DFT results

## DyTmO₂(OH)₂ (space group No. 6)
r2SCAN results
O–H nearest-neighbor distance: 0.96 angstrom
Tm–O nearest-neighbor distance: 2.22 angstrom
Dy–O nearest-neighbor distance: 2.26 angstrom

## TaNbAs4 (space group Cm), +3% uniaxial strain along [001]
PBEsol results
average volume per atom: 18.0 Å³/atom

## La₃Co₃In (space group No. 63)
r2SCAN results
number of 5s electrons per indium atom in filled states: 1.2
indium 5s band centre (filled states only, Fermi level at zero): -5.78 eV
number of 5p electrons per indium atom in filled states: 2.3
indium 5p band centre (filled states only, Fermi level at zero): -1.90 eV

## C9H7CrO3 (space group P-1)
r2SCAN+rVV10 results
ΔE_hull: 343 meV per atom
crystal binding energy relative to isolated atoms: 5.18 eV per atom
density: 1.74 g/cm³

## SnNb(PO₄)₃ (space group No. 161)
r2SCAN results
number of 3p electrons per phosphorus atom in filled states: 1.0
normalized first moment of the occupied P 3p projected density of states about the VBM: -5.14 eV
number of 2p electrons per oxygen atom in filled states: 5.0
normalized first moment of the occupied O 2p projected density of states about the VBM: -2.82 eV

## Y2NiIr (space group P21/m)
r2SCAN results
remark: metallic, and in good metals electrons carry most of the heat
K/μ: 2.73
compressional wave velocity: 4.06 km s⁻¹
S-wave velocity VS: 2.02 km s⁻¹
average sound velocity: 2.26 km s⁻¹
TD: 245 K
minimal lattice thermal conductivity (k_min): 0.59 W/(m K)

## SrRuF₆ (space group No. 2)
r2SCAN results
splitting between the top valence band and the next same-spin band: 0.71 eV

## HfTiS2Se2 (space group Pm), neutral Se-on-S antisite (next to 2 Hf and 1 Ti), 24-atom cell
r2SCAN+D3(BJ) results
DOS within ~0.4 eV of EF: 0.121 states/eV per atom

## La5Pt4Au (space group Immm)
r2SCAN results
bulk modulus: 75 GPa

## amorphous Ge29Sb27Te24Se20
r2SCAN+rVV10 results
remark: a learned potential made the glass
density: 5.426 g/cm³
Young's modulus: 27.861 GPa
mean coordination number: 2.937
mean bond distance: 2.672 angstrom
formation energy relative to the pure elements: -0.008 eV per atom

## BaMgZn₂Ge₂ (space group No. 164)
r2SCAN results
germanium electric field gradient (Vzz): -0.08 ×10²¹ V/m²
ηQ(Ge): 0.00
absolute value of the nuclear quadrupole coupling constant of germanium: 0.393 MHz
Ge NQR frequency ν_NQR (highest line): 0.065 MHz

## Cs₂Zr₇CI₁₈ (space group No. 148)
r2SCAN+rVV10 results
number of 5p electrons per cesium atom in filled states: 6.0
normalized first moment of the occupied Cs 5p projected density of states about the VBM: -9.58 eV
number of 4d electrons per zirconium atom in filled states: 2.9
normalized first moment of the occupied Zr 4d projected density of states about the VBM: -3.30 eV
number of 2p electrons per carbon atom in filled states: 3.2
normalized first moment of the occupied C 2p projected density of states about the VBM: -4.17 eV

## Ba₂Sr₈Pd (space group No. 2)
r2SCAN results
crystal binding energy relative to isolated atoms: 2.19 eV per atom
density: 3.02 g/cm³

## GaAl4Sb5 (space group Imm2)
r2SCAN+rVV10 and r2SCAN results
highest longitudinal piezoelectric constant e: 0.13 C/m²
highest longitudinal piezoelectric charge constant d: 1.5 pC/N
maximum shear piezoelectric response d_shear: 2.7 pC/N
hydrostatic d coefficient magnitude: 0.0 pC/N
largest longitudinal open-circuit electric field per unit uniaxial stress: 14.1 mV m/N
maximum thickness-mode electromechanical coupling coefficient k_t²: 0.1 %

## SrGa2P2 (space group R-3m)
r2SCAN + spin-orbit coupling results
VB spin splitting: 0.00 meV
VB spin-splitting coefficient α: 0.00 eV Å
conduction band spin-splitting energy: 0.00 meV
k-linear conduction-band spin-splitting coefficient: 0.00 eV Å

## Ti₂Mg (space group No. 63)
PBEsol results
lowest optical-branch frequency at the BZ center (negative for an imaginary mode): -84.93 cm⁻¹

## MgAgZn₄ (space group No. 216)
r2SCAN results
bulk modulus: 88 GPa

## LaNi₂AsP (space group No. 129)
r2SCAN results
unscreened plasma frequency: 3.62 eV
rms electron group velocity at EF: 4.62 ×10⁵ m/s
resistivity–mean free path product (ρλ): 18.5 ×10⁻¹⁶ Ω m²
lowest plasma frequency ωp: 2.66 eV
highest plasma frequency ωp in any direction: 4.02 eV
electrical resistivity times electron mean free path (ρ·λ) for transport along the best axis: 14.7 ×10⁻¹⁶ Ω m²

## nickel phosphorus triselenide (130) surface (space group No. 12), terminated by 2 Se over Se, from the bulk band edges
r2SCAN+rVV10 results
surface EA: 4.62 eV

## sulfur (space group No. 152)
r2SCAN + spin-orbit coupling results
VB spin splitting: 0.00 meV
VB spin-splitting coefficient α: 0.08 eV Å
conduction band spin-splitting energy: 0.00 meV

## Pb5SnS5Te (space group P3m1)
r2SCAN+rVV10 results
lowest optical-branch frequency at the BZ center (negative for an imaginary mode): 20.43 cm⁻¹

## La₃CoSiS₇ (space group No. 173)
r2SCAN and HSE06 results
remark: signs depend on the cell's orientation
e14 component of the piezoelectric stress tensor: -0.01 C/m²
e15 component of the piezoelectric stress tensor: -0.17 C/m²
e31 component of the piezoelectric stress tensor: -0.39 C/m²
e33 component of the piezoelectric stress tensor: 0.91 C/m²

## CdIn₄I₆ (space group No. 128)
r2SCAN results
shear modulus μ: 8 GPa
Young's modulus: 20 GPa

## baddeleyite (zirconium dioxide), F–F defect pair (Fᵢ–Fᵢ)
r2SCAN results
remark: the host may rearrange around F_i–F_i(0); the host may rearrange around F_i(0); F_i can rearrange into a lower defect
binding energy of the complex (Fᵢ⁰ + Fᵢ⁰ -> (Fᵢ–Fᵢ)⁰, energy released on pairing): 1.47 eV

## Ag5Au2In (space group Pbam)
r2SCAN results
ρ × λ (worst axis): 13.2 ×10⁻¹⁶ Ω m²

## Zn₂BeO₃ (space group No. 36)
r2SCAN+rVV10 results
average volume per atom: 9.8 Å³/atom

## Ba3Rh2Bi4 (space group C2/m)
r2SCAN+rVV10 results
L*: 73
CIELAB red-green coordinate a*: 2
CIELAB b*: 3
C*ab: 3

## amorphous Ge22In14S58Se6
r2SCAN with HSE06's shift results
remark: a learned potential made the glass; this method failed a lab check: Tauc gap, between like materials
calculated E_Tauc: 2.281 eV

## Fe₃CoB₂ (space group No. 65)
revTPSS results
formation energy from the elements: -0.34 eV per atom

## Fe₃(H₂)₄(PO₄)₂ (space group No. 2)
r2SCAN+rVV10 results
magnetic moment per atom: 0.20 μB per atom

## amorphous As₄₃Se₂₅Te₃₂
r2SCAN+rVV10 results
remark: a learned potential made the glass
density: 4.995 g/cm³
Young's modulus: 17.532 GPa
mean coordination number: 2.466
mean bond distance: 2.557 angstrom
formation energy relative to the pure elements: 0.060 eV per atom

## ordered Hf₀.₅Zr₀.₅N (space group No. 123)
r2SCAN results
bulk modulus: 273 GPa